We ran r²SCAN on Ni$_{2}$PdTe$_{2}$ in C2/c, #15 and found that its CIELAB lightness L* is 78, its CIELAB a* is 4, its CIELAB b* is 8 and its CIELAB chroma is 9.